Calculated properties

Within r2SCAN, cristobalite-like BPO₄ (calculated at 300 K) is found to have a third-order force as a percentage of the second-order force for classical thermal displacements of 11, a percentage contribution of four-phonon processes to the scattering of heat-carrying phonons of 8 and a percentage contribution of tunneling to thermal conductivity of 0.00.
CuMg₂V₂O₈ in P2₁/c (calculated at 600 K) was studied in r2SCAN, where its third-order force as a percentage of the second-order force for classical thermal displacements equals 22, its percentage contribution of four-phonon processes to the scattering of heat-carrying phonons equals 11 and its percentage contribution of tunneling to thermal conductivity equals 23.
goethite (FeO(OH)) in Pnma (calculated at 600 K) was studied in r2SCAN+U, where its third-order force as a percentage of the second-order force for classical thermal displacements equals 26.
Within r2SCAN, LaGeS3 in P21/c (at 600 K) is found to have a third-order force as a percentage of the second-order force for classical thermal displacements of 25, a percentage contribution of four-phonon processes to the scattering of heat-carrying phonons of 10 and a percentage contribution of tunneling to thermal conductivity of 27.
Within r2SCAN+rVV10, CrAsSe₄ in C2/m (calculated at 300 K) is found to have a third-order force as a percentage of the second-order force for classical thermal displacements of 20, a percentage contribution of four-phonon processes to the scattering of heat-carrying phonons of 6 and a percentage contribution of tunneling to thermal conductivity of 1.
Within r2SCAN, GdBi₂O₄Cl in P4/mmm (calculated at 600 K) is found to have a third-order force as a percentage of the second-order force for classical thermal displacements of 21, a percentage contribution of four-phonon processes to the scattering of heat-carrying phonons of 15 and a percentage contribution of tunneling to thermal conductivity of 11.
Within r2SCAN+U+rVV10, NiSO4 in P21/m (at 600 K) is found to have a third-order force as a percentage of the second-order force for classical thermal displacements of 18, a percentage contribution of four-phonon processes to the scattering of heat-carrying phonons of 17 and a percentage contribution of tunneling to thermal conductivity of 11.
Within r2SCAN, Cu₂GeS₃ in Imm2 (calculated at 300 K) is found to have a third-order force as a percentage of the second-order force for classical thermal displacements of 22, a percentage contribution of four-phonon processes to the scattering of heat-carrying phonons of 12 and a percentage contribution of tunneling to thermal conductivity of 2.
MgAs₂ in I4₁22 (calculated at 300 K) was studied in r2SCAN, where its third-order force as a percentage of the second-order force for classical thermal displacements equals 18, its percentage contribution of four-phonon processes to the scattering of heat-carrying phonons equals 8 and its percentage contribution of tunneling to thermal conductivity equals 1.
PrAlO3 in R-3c (at 600 K) was studied in r2SCAN, where its third-order force as a percentage of the second-order force for classical thermal displacements equals 16, its percentage contribution of four-phonon processes to the scattering of heat-carrying phonons equals 15 and its percentage contribution of tunneling to thermal conductivity equals 19.
SrAlSiH in P3m1 (calculated at 300 K) was studied in r2SCAN, where its third-order force as a percentage of the second-order force for classical thermal displacements equals 19, its percentage contribution of four-phonon processes to the scattering of heat-carrying phonons equals 8 and its percentage contribution of tunneling to thermal conductivity equals 1.
Within r2SCAN+rVV10, Cs2RbPaSe4 in P2/m (at 300 K) is found to have a third-order force as a percentage of the second-order force for classical thermal displacements of 23, a percentage contribution of four-phonon processes to the scattering of heat-carrying phonons of 21 and a percentage contribution of tunneling to thermal conductivity of 15.
Within r2SCAN, LaZrO2N in Pnma (at 300 K) is found to have a third-order force as a percentage of the second-order force for classical thermal displacements of 13, a percentage contribution of four-phonon processes to the scattering of heat-carrying phonons of 11 and a percentage contribution of tunneling to thermal conductivity of 17.
Within r2SCAN+rVV10, YAlSe3 in Pm (at 300 K) is found to have a third-order force as a percentage of the second-order force for classical thermal displacements of 18, a percentage contribution of four-phonon processes to the scattering of heat-carrying phonons of 21 and a percentage contribution of tunneling to thermal conductivity of 7.
BaRhF5 in P212121 (at 600 K) was studied in r2SCAN, where its third-order force as a percentage of the second-order force for classical thermal displacements equals 27, its percentage contribution of four-phonon processes to the scattering of heat-carrying phonons equals 20 and its percentage contribution of tunneling to thermal conductivity equals 47.
Within r2SCAN, BeTe in F-43m (at 300 K) is found to have a third-order force as a percentage of the second-order force for classical thermal displacements of 17, a percentage contribution of four-phonon processes to the scattering of heat-carrying phonons of 10 and a percentage contribution of tunneling to thermal conductivity of 0.00.
Within r2SCAN, CaGa4O7 in C2/c (at 300 K) is found to have a third-order force as a percentage of the second-order force for classical thermal displacements of 16, a percentage contribution of four-phonon processes to the scattering of heat-carrying phonons of 8 and a percentage contribution of tunneling to thermal conductivity of 7.
Within r2SCAN+U, Y₂MnCrO₆ in P2₁/c (calculated at 300 K) is found to have a third-order force as a percentage of the second-order force for classical thermal displacements of 13, a percentage contribution of four-phonon processes to the scattering of heat-carrying phonons of 5 and a percentage contribution of tunneling to thermal conductivity of 6.
Cr₂HfS₄ in C2/m (calculated at 300 K) was studied in r2SCAN, where its third-order force as a percentage of the second-order force for classical thermal displacements equals 20, its percentage contribution of four-phonon processes to the scattering of heat-carrying phonons equals 5 and its percentage contribution of tunneling to thermal conductivity equals 5.
Within r2SCAN, CrON in C2/m (at 300 K) is found to have a third-order force as a percentage of the second-order force for classical thermal displacements of 13, a percentage contribution of four-phonon processes to the scattering of heat-carrying phonons of 2 and a percentage contribution of tunneling to thermal conductivity of 1.
Within r2SCAN, LaPaN2Te in I4mm (at 300 K) is found to have a third-order force as a percentage of the second-order force for classical thermal displacements of 13, a percentage contribution of four-phonon processes to the scattering of heat-carrying phonons of 11 and a percentage contribution of tunneling to thermal conductivity of 1.
Cr₄SiSe₈ in F4̄3m (calculated at 600 K) was studied in r2SCAN, where its third-order force as a percentage of the second-order force for classical thermal displacements equals 24, its percentage contribution of four-phonon processes to the scattering of heat-carrying phonons equals 7 and its percentage contribution of tunneling to thermal conductivity equals 4.
Within r2SCAN, zinc-blende BeS in F4̄3m (calculated at 600 K) is found to have a third-order force as a percentage of the second-order force for classical thermal displacements of 21, a percentage contribution of four-phonon processes to the scattering of heat-carrying phonons of 12 and a percentage contribution of tunneling to thermal conductivity of 1.
Within r2SCAN+U, MgFeP₄O₁₂ in C2/c (calculated at 300 K) is found to have a third-order force as a percentage of the second-order force for classical thermal displacements of 13.
Within r2SCAN+rVV10, wurtzite InAs (calculated at 600 K) is found to have a third-order force as a percentage of the second-order force for classical thermal displacements of 26, a percentage contribution of four-phonon processes to the scattering of heat-carrying phonons of 40 and a percentage contribution of tunneling to thermal conductivity of 1.
Ba2CrNbO6 in P63/mmc (at 600 K) was studied in r2SCAN+U, where its third-order force as a percentage of the second-order force for classical thermal displacements equals 19, its percentage contribution of four-phonon processes to the scattering of heat-carrying phonons equals 9 and its percentage contribution of tunneling to thermal conductivity equals 25.
CoGaCrO₄ in P4₁22 (calculated at 600 K) was studied in r2SCAN+U, where its third-order force as a percentage of the second-order force for classical thermal displacements equals 21, its percentage contribution of four-phonon processes to the scattering of heat-carrying phonons equals 6 and its percentage contribution of tunneling to thermal conductivity equals 6.
Mg₆HfO₈ in Fm3̄m (calculated at 600 K) was studied in r2SCAN, where its third-order force as a percentage of the second-order force for classical thermal displacements equals 20, its percentage contribution of four-phonon processes to the scattering of heat-carrying phonons equals 10 and its percentage contribution of tunneling to thermal conductivity equals 18.
Within r2SCAN, DyP5 in P21/m (at 300 K) is found to have a third-order force as a percentage of the second-order force for classical thermal displacements of 16, a percentage contribution of four-phonon processes to the scattering of heat-carrying phonons of 3 and a percentage contribution of tunneling to thermal conductivity of 1.
Within r2SCAN+rVV10, BiSnBS4 in P21 (at 300 K) is found to have a third-order force as a percentage of the second-order force for classical thermal displacements of 18, a percentage contribution of four-phonon processes to the scattering of heat-carrying phonons of 17 and a percentage contribution of tunneling to thermal conductivity of 15.
Ca₂NbO₃N in Cmc2₁ (calculated at 300 K) was studied in r2SCAN, where its third-order force as a percentage of the second-order force for classical thermal displacements equals 14, its percentage contribution of four-phonon processes to the scattering of heat-carrying phonons equals 4 and its percentage contribution of tunneling to thermal conductivity equals 5.
Within r2SCAN+rVV10, Sr₃Te₂S in P3̄m1 (calculated at 600 K) is found to have a third-order force as a percentage of the second-order force for classical thermal displacements of 28, a percentage contribution of four-phonon processes to the scattering of heat-carrying phonons of 15 and a percentage contribution of tunneling to thermal conductivity of 8.